Re2S2TeSe in Imm2 / DFT (r2SCAN) / density 8.751 g/cm³ / mean distance to the nearest neighbour 2.454 Å / lattice constant a 6.933 Å / lattice constant b 7.148 Å / lattice constant c 9.849 Å / mean distance from Te to its 3 nearest neighbours 2.790 Å
ordered Sn0.375Ge0.625 in P-4m2, No. 115, under biaxial strain of +1.5% in the (110) plane / DFT (r2SCAN) / lowest optical phonon at the zone centre (negative if imaginary) 52.95 cm⁻¹
ordered NbMo0.5W0.5S3Se in P1, No. 1 / rev-vdW-DF2 / density of states within about 0.4 eV of the Fermi level 0.514 states/eV per atom
melilite-type Eu2Be2SiO7 / r²SCAN shifted to the HSE06 gap / onset of direct absorption at 1 per μm 3.43 eV / calculated onset above band gap 0.11 eV / onset of direct absorption at 10 per μm 3.57 eV / direct absorption at 589 nm 0.00 per μm / efficiency of an ideal solar cell 0.5 μm thick by direct absorption 1.5 %